r2SCAN+D4 run on NaCrSi₂O₆ (No. 15) finished: calculated energy gap = 3.0 eV
a learned potential, on slabs that it relaxed and DFT didn't run on La₂Ta₂O₇Br₂ (No. 12) finished: average surface energy of the equilibrium crystal shape from slabs relaxed with a machine-learned potential rather than DFT = 0.53 J m-2, Wulff area fraction of the main facet family from slabs relaxed with a machine-learning potential but not with DFT = 40 %, equilibrium morphology flatness from MLFF-optimised slabs without DFT re-optimisation = 1.08, equilibrium morphology elongation (slabs optimised with an ML potential, not with DFT) = 1.62, Wulff shape sphericity (MLIP-relaxed slabs, no DFT relaxation) = 0.80
r2SCAN+rVV10 run on Tl₄SmDy₃S₈ (No. 166) finished: VB1–VB2 splitting = 0.70 eV
DFT (r2SCAN) run on Pd₇Pt₅ (No. 8) finished: 4d-projected local density of states at the Fermi level per eV per palladium atom = 1.33, 5d-projected local density of states at the Fermi level per eV per platinum atom = 1.52
r2SCAN with HSE06 band edges run on Zn₃BeS₄ (No. 121), Al_Zn defect, 4d (0, 0.5, 0.25), growth limit minimizing the defect's ΔHf (remark: further charges may be stable) finished: formation energy (EF = Eg/2) = -0.06 eV
DFT (r2SCAN) run on AcCuZnP2 (P3m1) finished: conduction-band density-of-states effective mass = 0.97 mₑ, effective density of states in the conduction band at 300 K = 2.4e+19 cm⁻³, splitting between the lowest and second-lowest conduction bands = 1.57 eV, hole effective mass = 0.39 mₑ, hole DOS effective mass = 0.80 mₑ, Nv at 300 K = 1.8e+19 cm⁻³
DFT (r2SCAN) run on Ti₃NbAl₂C₂ (No. 156), (0001) face, Al termination above Ti, C, Ti, Al and Nb and, on the other side, Ti termination above C and Nb finished: surface energy averaged over both terminations = 2.15 J m-2, directionally averaged mean tensile surface stress f = 1.5 N/m
DFT (r2SCAN) run on Na2AmIO6 (R-3) finished: ab-plane hole mass = 3.9 mₑ, c-axis hole mass mh,c = 6.6 mₑ
rVV10 run on InAlCl₆ (No. 5) finished: compression modulus = 20 GPa
HSE06 + SOC run on Be₂Ge₂AsP₃ (No. 5), positive charge carriers (holes) finished: largest ratio of power factor to scattering time at 300 K = 11 ×10¹⁰ W/(m K² s), largest ratio of power factor to scattering time at 600 K = 36 ×10¹⁰ W/(m K² s), largest ratio of power factor to scattering time at 900 K = 68 ×10¹⁰ W/(m K² s)
a dielectric-dependent hybrid + SOC run on β-Ga₁.₂₅Al₀.₇₅O₃/β-Ga₁.₇₅In₀.₂₅O₃ heterostructure, (−201) orientation, at the in-plane lattice constant of β-Ga₂O₃ finished: ΔEc (β-Ga1.75In0.25O3 relative to β-Ga1.25Al0.75O3) = -0.618 eV, calculated bandgap of β-Ga1.25Al0.75O3 = 5.73 eV, calculated bandgap of β-Ga1.75In0.25O3 = 4.87 eV
hybrid DFT (HSE06) run on Ca₃Pd₄Sb₂ (No. 12) finished: calculated E_gap with SO coupling = 0.00 eV
DFT (r2SCAN) run on Zr₃PdPt₂Al₃ (No. 189) finished: density of states at the Fermi energy including spin-orbit interaction = 0.26 per eV per atom
r2SCAN+rVV10 with HSE06 band edges run on Ag (100) contact to monoclinic ZrO₂ (110) (remark: this method failed a lab check: a barrier's change between two metals on one substrate) finished: ΦBn = 1.82 eV, ΦBp = 3.38 eV
DFT (r2SCAN) run on Y2CoNiAl4 (Amm2) finished: electric field gradient Vzz at Co = -1.57 ×10²¹ V/m², asymmetry parameter of the electric field gradient at Co = 0.56, abs(CQ) for Co = 16.0 MHz, highest-frequency Co NQR line = 3.31 MHz, electric field gradient Vzz at Ni = 2.16 ×10²¹ V/m², asymmetry parameter of the electric field gradient at Ni = 0.37
DFT (r2SCAN) run on Ba3Ga3NbSi2O14 (P321), neutral Nb vacancy, Nb-rich finished: formation energy before relaxation = 18.61 eV, change in net magnetic moment = 1 Bohr magnetons